Simulation summary

formula, symmetry, functional, S_1 exciton binding energy (BSE) [eV], E(first bright exciton) − E(S_1) [meV], E(first non-dark singlet) − E(S_1) [meV], total oscillator strength of the lowest bright exciton [per nm³], lowest bright exciton oscillator strength for optimally polarised light [per nm³], exciton singlet–triplet splitting [meV]
potassium indium aluminum fluoride K2In2Al3F13, "P2/m, No. 10", the Bethe-Salpeter equation (on r²SCAN's bands), 1.661, 3, 3, 3.66, 11.0, 857.9